Simulation summary

When GeBr2 (Cmce) is calculated with r2SCAN+rVV10 shifted to the HSE06 gap, the static index of refraction (electronic only) is 2.42, the electronic part of the relative permittivity (ε_el) is 5.83, the real refractive index (589 nm) is 2.57, the long-wavelength Δn is 0.105, the birefringence at 589 nm is 0.132 and the Abbe value is 12.
When AgYEuTe₃ (Cmcm) is calculated with r2SCAN+rVV10, the energy above the convex hull is 12 meV per atom, the cohesive energy is 4.30 eV per atom, the density is 6.78 g/cc and the formation enthalpy with spin-orbit coupling is -1.382 eV per atom.
We ran r²SCAN on neutral v_Ca in AuMgCa₄ (F-43m) (Wyckoff site 24f, x = 0.31, y = 0, z = 0, Ca-rich chemical potential) and found that its E_f (unrelaxed) is 1.30 eV.
When RhMgBa (P4/nmm) is calculated with r²SCAN, the avg. Bader charge (Ba) is 0.99 e, the avg. Bader charge (Mg) is 1.45 e and the avg. Bader charge (Rh) is -2.44 e.
We ran HISS+SOC on VRu2Zn (Fm-3m) (at 10 GPa) and found that its mean atomic volume is 12.5 Å3/atom.
We ran HSE06 with spin–orbit coupling on electrons in ZnC2S2O6F6 (R-3) and found that its Seebeck coefficient α for a doping density of 1e+18/cm³ at 600 K is -642 μV K⁻¹, its Seebeck coefficient α for a doping density of 1e+19/cm³ at 600 K is -444 μV K⁻¹, its Seebeck coefficient α for a doping density of 1e+20/cm³ at 600 K is -248 μV K⁻¹ and its Seebeck coefficient α for a doping density of 1e+21/cm³ at 600 K is -81 μV K⁻¹.
We ran r²SCAN on RhCrTa₆ (I4/mmm) and found that its density of states at the Fermi level is 0.59 per eV per atom.
When the (20-1) surface of SO3 (P21/c) is calculated with r2SCAN+rVV10, the specific surface energy is 0.13 J m⁻².
When Sc12TiIn3 (P4/mmm) is calculated with r²SCAN, the bulk modulus is 65 GPa.
We ran r²SCAN on 3R-CaGe₂ and found that its plasma frequency is 1.9 eV, its ⟨v_F²⟩^(1/2) is 0.44 ×10⁶ m/s, its electronic density of states N(E_F) for both spin directions is 0.16 per eV per atom, its electron–phonon coupling constant λ is 0.12, its electron-phonon coupling parameter for transport is 0.19 and its phonon energy at which the cumulative transport electron-phonon coupling reaches half its total is 14 meV.
We ran r2SCAN+rVV10 on CuPS₃ (C2/m) and found that its mean atomic volume is 18.9 Å3/atom.
When Pd₃Zr₂Mg (P4/mmm) is calculated with r²SCAN, the magnitude of the Zr quadrupole coupling constant is 4.26 MHz and the highest Zr NQR frequency is 1.28 MHz.